{"formula": "Sc3Cu2Ga2", "sg": "Immm", "xc": "r²SCAN", "elastic modulus c44 [GPa]": 62.6, "elastic modulus c55 [GPa]": 32.4, "elastic modulus c66 [GPa]": 75.4}
{"formula": "Sr14Sn3P12", "sg": "R3", "xc": "r2SCAN+rVV10", "elastic modulus c15 [GPa]": 0.8}
{"formula": "Y5CSe4", "sg": "I4/m", "xc": "r²SCAN", "elastic modulus c11 [GPa]": 163, "elastic modulus c12 [GPa]": 46.6, "elastic modulus c13 [GPa]": 29.6, "elastic modulus c33 [GPa]": 204, "elastic modulus c44 [GPa]": 39.8, "elastic modulus c66 [GPa]": 43.9}
{"formula": "C8H16Mn3N6O16", "sg": "P-1", "xc": "r2SCAN+U+rVV10", "elastic modulus c11 [GPa]": 57.7, "elastic modulus c12 [GPa]": 32.5, "elastic modulus c13 [GPa]": 27.0, "elastic modulus c22 [GPa]": 32.8, "elastic modulus c23 [GPa]": 27.7, "elastic modulus c33 [GPa]": 104}
{"formula": "BaYPt2P2", "sg": "P-3m1", "xc": "r²SCAN", "elastic modulus c11 [GPa]": 201, "elastic modulus c12 [GPa]": 110, "elastic modulus c13 [GPa]": 56.0, "elastic modulus c33 [GPa]": 143, "elastic modulus c44 [GPa]": 39.9, "elastic modulus c14 [GPa]": 6.1}
{"formula": "Sr6N2Te3", "sg": "I4/mmm", "xc": "r2SCAN+rVV10", "elastic modulus c11 [GPa]": 69.9, "elastic modulus c12 [GPa]": 37.2, "elastic modulus c13 [GPa]": 19.8, "elastic modulus c33 [GPa]": 77.9, "elastic modulus c44 [GPa]": 17.1, "elastic modulus c66 [GPa]": 36.0}
{"formula": "orthorhombic perovskite samarium scandate", "xc": "r²SCAN", "elastic modulus c11 [GPa]": 314, "elastic modulus c12 [GPa]": 122, "elastic modulus c13 [GPa]": 132, "elastic modulus c22 [GPa]": 257, "elastic modulus c23 [GPa]": 115, "elastic modulus c33 [GPa]": 298}
{"formula": "Fe6CoPt", "sg": "P4/mmm", "xc": "r²SCAN", "elastic modulus c11 [GPa]": 341, "elastic modulus c12 [GPa]": 98.3, "elastic modulus c13 [GPa]": 157, "elastic modulus c33 [GPa]": 285, "elastic modulus c44 [GPa]": 120, "elastic modulus c66 [GPa]": 65.3}
{"formula": "Ag", "sg": "Im-3m", "xc": "r²SCAN", "remark": "elastically unstable", "elastic modulus c11 [GPa]": 95.4, "elastic modulus c12 [GPa]": 105, "elastic modulus c44 [GPa]": 57.1}
{"formula": "TaCoB2", "sg": "Pnma", "xc": "r²SCAN", "elastic modulus c11 [GPa]": 574, "elastic modulus c12 [GPa]": 233, "elastic modulus c13 [GPa]": 133, "elastic modulus c22 [GPa]": 504, "elastic modulus c23 [GPa]": 204, "elastic modulus c33 [GPa]": 611}
{"formula": "MnRh2Zn6", "sg": "C2/m", "xc": "r²SCAN", "elastic modulus c44 [GPa]": 86.2, "elastic modulus c55 [GPa]": 73.1, "elastic modulus c66 [GPa]": 77.6, "elastic modulus c15 [GPa]": -3.2, "elastic modulus c25 [GPa]": -0.3, "elastic modulus c35 [GPa]": 4.2}
{"formula": "Mg2AgGaAl", "sg": "P21/m", "xc": "r²SCAN", "elastic modulus c44 [GPa]": 43.1, "elastic modulus c55 [GPa]": 6.4, "elastic modulus c66 [GPa]": 23.8, "elastic modulus c15 [GPa]": -8.0, "elastic modulus c25 [GPa]": 4.5, "elastic modulus c35 [GPa]": 9.1}
{"formula": "YVSbO6", "sg": "Cc", "xc": "r2SCAN+U", "elastic modulus c46 [GPa]": -23.9}
{"formula": "Mg5MnAu6", "sg": "Immm", "xc": "r²SCAN", "elastic modulus c44 [GPa]": 58.9, "elastic modulus c55 [GPa]": 14.7, "elastic modulus c66 [GPa]": 59.4}
{"formula": "yttrium borate (YBO3)", "sg": "Cmcm", "xc": "r²SCAN", "elastic modulus c44 [GPa]": 126, "elastic modulus c55 [GPa]": 122, "elastic modulus c66 [GPa]": 82.3}
{"formula": "YNiC2", "sg": "Amm2", "xc": "r²SCAN", "elastic modulus c44 [GPa]": 140, "elastic modulus c55 [GPa]": 93.0, "elastic modulus c66 [GPa]": 85.2}
{"formula": "Ti4AgC3", "sg": "P63/mmc", "xc": "r²SCAN", "elastic modulus c11 [GPa]": 370, "elastic modulus c12 [GPa]": 110, "elastic modulus c13 [GPa]": 71.5, "elastic modulus c33 [GPa]": 288, "elastic modulus c44 [GPa]": 48.9}
{"formula": "SrCa2N2", "sg": "P-3m1", "xc": "r²SCAN", "elastic modulus c11 [GPa]": 131, "elastic modulus c12 [GPa]": 53.7, "elastic modulus c13 [GPa]": 51.4, "elastic modulus c33 [GPa]": 79.4, "elastic modulus c44 [GPa]": 50.6, "elastic modulus c14 [GPa]": -28.7}
{"formula": "hexagonal zirconium monoxide", "xc": "r²SCAN", "elastic modulus c11 [GPa]": 361, "elastic modulus c12 [GPa]": 110, "elastic modulus c13 [GPa]": 144, "elastic modulus c33 [GPa]": 383, "elastic modulus c44 [GPa]": 139}
{"formula": "Y4RuIr3", "sg": "P4/mmm", "xc": "r²SCAN", "elastic modulus c11 [GPa]": 181, "elastic modulus c12 [GPa]": 124, "elastic modulus c13 [GPa]": 99.9, "elastic modulus c33 [GPa]": 207, "elastic modulus c44 [GPa]": 55.5, "elastic modulus c66 [GPa]": 56.4}
{"formula": "Pb3Mg3(TeO6)(PO4)2", "sg": "P321", "xc": "r²SCAN", "elastic modulus c11 [GPa]": 111, "elastic modulus c12 [GPa]": 56.3, "elastic modulus c13 [GPa]": 55.8, "elastic modulus c33 [GPa]": 143, "elastic modulus c44 [GPa]": 26.6, "elastic modulus c14 [GPa]": 8.3}
{"formula": "LaTeS", "sg": "P4/nmm", "xc": "r2SCAN+rVV10", "elastic modulus c11 [GPa]": 105, "elastic modulus c12 [GPa]": 60.2, "elastic modulus c13 [GPa]": 36.9, "elastic modulus c33 [GPa]": 135, "elastic modulus c44 [GPa]": 33.0, "elastic modulus c66 [GPa]": 32.4}
{"formula": "gallium niobate (GaNbO4)", "sg": "C2/m", "xc": "r²SCAN", "elastic modulus c46 [GPa]": -5.4}
{"formula": "MoRu5Si4", "sg": "P4/mmm", "xc": "r²SCAN", "elastic modulus c11 [GPa]": 544, "elastic modulus c12 [GPa]": 143, "elastic modulus c13 [GPa]": 176, "elastic modulus c33 [GPa]": 497, "elastic modulus c44 [GPa]": 90.7, "elastic modulus c66 [GPa]": 105}
{"formula": "CsTaB2O6", "sg": "Pmn21", "xc": "r²SCAN", "elastic modulus c11 [GPa]": 188, "elastic modulus c12 [GPa]": 54.0, "elastic modulus c13 [GPa]": 65.8, "elastic modulus c22 [GPa]": 139, "elastic modulus c23 [GPa]": 49.8, "elastic modulus c33 [GPa]": 154}
{"formula": "Dy2RhSi3", "sg": "P63/mmc", "xc": "r²SCAN", "elastic modulus c11 [GPa]": 273, "elastic modulus c12 [GPa]": 90.9, "elastic modulus c13 [GPa]": 51.1, "elastic modulus c33 [GPa]": 156, "elastic modulus c44 [GPa]": 67.9}
{"formula": "cubic Zr2C", "sg": "Fd-3m", "xc": "r²SCAN", "elastic modulus c11 [GPa]": 189, "elastic modulus c12 [GPa]": 106, "elastic modulus c44 [GPa]": 105}
{"formula": "AsSF", "sg": "P21/m", "xc": "r2SCAN+rVV10", "elastic modulus c46 [GPa]": -3.1}
{"formula": "SrYCuSi3", "sg": "Fmmm", "xc": "r²SCAN", "elastic modulus c44 [GPa]": 55.7, "elastic modulus c55 [GPa]": 73.8, "elastic modulus c66 [GPa]": 53.9}
{"formula": "IrCu5Al6", "sg": "Immm", "xc": "r²SCAN", "elastic modulus c11 [GPa]": 259, "elastic modulus c12 [GPa]": 143, "elastic modulus c13 [GPa]": 51.3, "elastic modulus c22 [GPa]": 187, "elastic modulus c23 [GPa]": 133, "elastic modulus c33 [GPa]": 281}
{"formula": "La3Cu2Al2", "sg": "Immm", "xc": "r²SCAN", "elastic modulus c11 [GPa]": 48.4, "elastic modulus c12 [GPa]": 21.3, "elastic modulus c13 [GPa]": 37.2, "elastic modulus c22 [GPa]": 92.8, "elastic modulus c23 [GPa]": 35.8, "elastic modulus c33 [GPa]": 90.6}
{"formula": "MnCoB", "sg": "Pnma", "xc": "r²SCAN", "elastic modulus c11 [GPa]": 333, "elastic modulus c12 [GPa]": 163, "elastic modulus c13 [GPa]": 97.0, "elastic modulus c22 [GPa]": 281, "elastic modulus c23 [GPa]": 146, "elastic modulus c33 [GPa]": 390}